PBEsol run on indium scandium nitride InSc2N3 (I-4m2), on the lattice of InGa2N3 (remark: without LO-TO splitting) finished: highest zone-center phonon frequency = 752 cm⁻¹